Computed values

Ca3PbH2 [Cmcm] was studied in HSE06 + spin-orbit coupling, where its undoped c-axis Seebeck coefficient at 300 K equals -370 μV/K, its undoped c-axis Seebeck coefficient at 600 K equals -259 μV/K and its undoped c-axis Seebeck coefficient at 900 K equals -223 μV/K.

Within GGA-PBEsol, Pb4Mg2S3Se3 [C2/m] is found to have a lowest q = 0 optical phonon frequency ν_opt (minus sign if imaginary) of -58.39 cm-1.

Within r²SCAN, Eu3(BH4)3(BO3) [Cmc21] is found to have an average Bader volume per Eu atom of 19.1 Å3, an average Bader volume per H atom of 9.8 Å3, an average Bader volume per B atom of 3.3 Å3 and an average Bader volume per O atom of 15.5 Å3.

CaMgAgGe2 [I-4m2] was studied in r²SCAN, where its atomic volume equals 20.9 Å³ per atom.

YCuBN [P4/nmm] was studied in r²SCAN, where its N 2p electron count per atom (filled states) equals 4.1 and its band center ε_2p − E_F of occupied N states equals -4.99 eV.

LaBiOSe2 [P4/nmm] was studied in r2SCAN + spin-orbit coupling (remark: The undoped crystal's own electrons and holes change the coefficient by 10 μV/K or more up to 10¹⁹ per cm³ at 600 K and up to 10²⁰ at 900 K, and the second set's often at heavier doping and lower temperature too. Those values, of which some even have their sign reversed, hang on the gap, and on giving electrons and holes the same relaxation time. r2SCAN usually makes a gap too narrow. HSE06 gives these bands a gap of 0.44 eV), where its a-axis electrical conductivity per relaxation time σ/τ of the undoped material at 300 K equals 0.018 ×10¹⁸ per Ω m s, its a-axis electrical conductivity per relaxation time σ/τ of the undoped material at 600 K equals 0.99 ×10¹⁸ per Ω m s, its a-axis electrical conductivity per relaxation time σ/τ of the undoped material at 900 K equals 4.5 ×10¹⁸ per Ω m s, its σ_cc/τ at zero doping and T = 300 K equals 2.3e-05 ×10¹⁸ per Ω m s, its σ_cc/τ at zero doping and T = 600 K equals 0.0014 ×10¹⁸ per Ω m s and its σ_cc/τ at zero doping and T = 900 K equals 0.0099 ×10¹⁸ per Ω m s.

Within r2SCAN with hybrid band edges, 4H-SiC with an amorphous Ca2Y2O5 overlayer (remark: a learned potential made the glass; this method failed a lab check: barrier for electrons) is found to have an E_c(Ca2Y2O5) - E_c(4H-SiC) of -0.136 eV.

Holes in the valence band of Zr3TiS8 [R-3m] was studied in r2SCAN + spin-orbit coupling (remark: The undoped crystal's own electrons and holes change the coefficient by 10 μV/K or more up to 10¹⁸ per cm³ at 600 K and up to 10¹⁹ at 900 K, and the second set's often at heavier doping and lower temperature too. Those values hang on the gap, and on giving electrons and holes the same relaxation time. r2SCAN usually makes a gap too narrow. HSE06 gives these bands a gap of 1.28 eV), where its Seebeck coefficient (1e+18 cm⁻³ doping, 300 K) equals 614 μV/K, its Seebeck coefficient (1e+19 cm⁻³ doping, 300 K) equals 416 μV/K, its Seebeck coefficient (1e+20 cm⁻³ doping, 300 K) equals 219 μV/K and its Seebeck coefficient (1e+21 cm⁻³ doping, 300 K) equals 62 μV/K.

A neutral S vacancy (VS) in Ca6Bi2S9 [P-3m1] (sulfur chemical potential at its upper limit) was studied in r2SCAN+rVV10, where its defect formation enthalpy ΔH_f equals 1.96 eV.

Y3Ag2Sn4 [C2/m] was studied in r²SCAN, where its C46 equals 4.1 GPa.

MgInGaTe4 [I-4] (T/K = 600) was studied in r2SCAN+rVV10, where its κ_L,a equals 1.6 W/m·K, its b-direction phonon thermal conductivity k_ph equals 1.6 W/m·K and its c-axis phonon thermal conductivity k_ph equals 1.6 W/m·K.

Within DD-r2SCANH, Li3GaH6 [C2/m] is found to have a calculated band gap E_g of 2.79 eV.

Within r²SCAN, amorphous Al2O3 with a Hf3Ga metal gate (remark: a learned potential made the glass; this method failed a lab check: effective work function on HfO₂) is found to have an effective gate work function φ_m,eff of 3.73 eV.

Within r²SCAN, PdP2 [C2/c] (T/K = 300) is found to have an upper cut-off frequency enclosing 50% of the integrated spectral thermal conductivity κ(ω) for 100 nm grains of 109 cm-1 and an upper cut-off frequency enclosing 90% of the integrated spectral thermal conductivity κ(ω) for 100 nm grains of 203 cm-1.

Cr2FeAl [Pmmm] ((001) biaxial strain, ε = -2.4%) was studied in PBEsol+DMFT, where its max. long-lived d moment (PM state) equals 0.405 μ_B, its maximum short-time (τ = 0) d-shell moment equals 1.994 μ_B and its QP mass enhancement equals 1.451.

Within r²SCAN, Zr4Zn2S [C2/m] is found to have a closest atom–atom distance of 2.482 angstrom.

Cu2ZnAsS4 [I-42m] was studied in r²SCAN, where its CIELAB lightness L* equals 61, its CIE 1976 a* coordinate equals 2, its CIELAB b* equals 0.00 and its CIELAB chroma equals 2.

Within r2SCAN+rVV10, Sr2Cu2CoO2S2 [I4/mmm] is found to have an effective mass of electrons of 0.91 m_0.

The (010) face of BaSiN2 [Cmce] was studied in r²SCAN, where its E_surf equals 0.52 J/m².

Within r2SCAN + spin-orbit coupling, KCa3SbO6 [R-3c] is found to have a spin splitting ΔE_VB of 0.00 meV, a valence-band linear Rashba/Dresselhaus spin-splitting coefficient of 0.00 eV Å, a conduction-band spin splitting Δ_c of 0.00 meV and a conduction band spin splitting parameter α_c of 0.00 eV Å.

La on Ga's site in NaLaGa4S8 [Fddd] (site 32h at 0.09 0.3 0.25, in the growth that favours it most) was studied in r2SCAN with HSE06 band edges, where its defect formation energy ΔH_D,q (q = +2, E_F = E_V) equals 0.78 eV, its defect formation energy ΔH_D,q (q = +1, E_F = E_V) equals 0.68 eV and its defect formation energy ΔH_D,q (q = 0, E_F = E_V) equals 1.75 eV.

Within r²SCAN, LiSr2B5O10 [P2_1/m] is found to have a m*_h (4° off [101]) of 2.9 m_0, a hole effective mass along the b axis of 5.0 m_0 and a m*_h (18° off [10−1]) of 28 m_0.

Rb2PbSe2O8 [R-3m] was studied in GGA-PBEsol, where its lowest q = 0 optical phonon frequency ν_opt (minus sign if imaginary) equals -35.10 cm-1, its ε_∞ (isotropic average) equals 3.313, its n_∞ (orientational average) equals 1.820 and its extraordinary minus ordinary refractive index equals -0.108.

Ru2PdAl3 [P4/mmm] was studied in r²SCAN, where its G equals 110 GPa, its elastic modulus equals 279 GPa, its Poisson's ratio (μ) equals 0.27, its mass per unit volume equals 7.96 g/cm3, its bulk modulus B equals 200 GPa and its universal elastic anisotropy index equals 0.05.